Q: What does DFT-r2SCAN give for CuCdAlS₃ (Cm)?
A: The volume is 20.5 Å³/atom.

Q: What does r2SCAN+rVV10 give for K₂SnI₄ (Cmmm)?
A: The volume is 46.6 Å³/atom.

Task: estimate the r2SCAN+D3(BJ) result for TiVSn₂S₈ (P2/m) (+2% (001) biaxial strain).
Answer: volume 21.5 Å³/atom

Q: What does DFT-r2SCAN give for Ti2TaNbCo4Al4 (Cm) (-1.5% biaxial strain in the (001) plane)?
A: The volume is 13.6 Å³/atom.